Simulation summary

Task: estimate the r2SCAN meta-GGA result for CaMg₄Ga₂ (#136).
Answer: average Bader charge of Ca 1.39 e, average Bader charge of Mg 1.20 e and average Bader charge of Ga -3.09 e

Task: estimate the r2SCAN+rVV10 with HSE06 band edges result for ordered W₀.₈₇₅Mo₀.₁₂₅Se₂ (#187) (remark: only lower bounds).
Answer: p-type pinning energy E_pin(p) − E_VBM -1.69 eV and n-type doping limit (E_CBM − EF) -0.98 eV

Q: What does r2SCAN+rVV10 give for Rb3LiSc2Cl9 (P-3m1)?
A: The magnetic moment per atom is 0.07 Bohr magnetons per atom.

Task: estimate the r2SCAN meta-GGA result for Ti₂InC (#160).
Answer: average Bader charge of Ti 1.46 e, average Bader charge of In -0.77 e and average Bader charge of C -2.14 e

Q: What does the study of adsorption in HSE06 (starting from r2SCAN's structures) give for the (100) surface of MoRu4Al3 (P4/mmm)?
A: The HSE06-calculated hydrogen adsorption energy ΔE_H is -0.87 eV, the energy of adsorption of CO from the Heyd–Scuseria–Ernzerhof (HSE06) functional is -2.305 eV and the HSE06-calculated ΔE_H* − ΔE_CO* is 1.44 eV.

Task: estimate the r2SCAN+rVV10 result for Ag₃InTiS₄ (#215).
Answer: Bader volume averaged over Ag sites 23.0 Å^3, Bader volume averaged over In sites 32.8 Å^3, Bader volume averaged over Ti sites 9.9 Å^3 and Bader volume averaged over S sites 28.2 Å^3

Q: What does r2SCAN shifted to the HSE06 gap give for CsTc(SO₄)₂ (#147)?
A: The ordinary-ray index of refraction at a wavelength of 589 nm is 1.76 and the index of refraction along c at a wavelength of 589 nm is 1.70.

Q: What does r2SCAN+rVV10 give for BaGeS₂ (#14) (calculated at 300 K)?
A: The median speed of heat-carrying phonons along the highest-κ direction is 1.3 km s⁻¹ and the median lifetime of heat-carrying phonons along the direction of highest thermal conductivity is 3.8 ps.

Task: estimate the HSE06 hybrid DFT result for V2Rh3 (Immm).
Answer: lowest optical phonon frequency at Γ (imaginary shown as negative) 101.3 1/cm

Task: estimate the r2SCAN meta-GGA result for Sc7InS5 (Cmcm).
Answer: elastic constant C11 153 GPa, elastic constant C12 74.2 GPa, elastic constant C13 55.9 GPa, elastic constant C22 139 GPa, elastic constant C23 68.6 GPa and elastic constant C33 163 GPa

Q: What does GGA-PBEsol give for CsAgBr₂ (#166)?
A: The lowest optical phonon frequency at Γ (imaginary shown as negative) is 48.75 1/cm, the mean electronic dielectric constant ε∞ is 3.997, the orientationally averaged refractive index in the long-wavelength limit is 1.999 and the refractive index difference ne − no is -0.080.

Q: What does r2SCAN meta-GGA give for BaCu₈P₄ (#87)?
A: The Ba c-axis RMS displacement at 298 K is 0.096 angstrom, the root mean square atomic displacement (Ba, ⊥ c, 298 K) is 0.116 angstrom, the Cu c-axis RMS displacement at 298 K is 0.108 angstrom, the root mean square atomic displacement (Cu, ⊥ c, 298 K) is 0.108 angstrom, the P c-axis RMS displacement at 298 K is 0.084 angstrom and the root mean square atomic displacement (P, ⊥ c, 298 K) is 0.083 angstrom.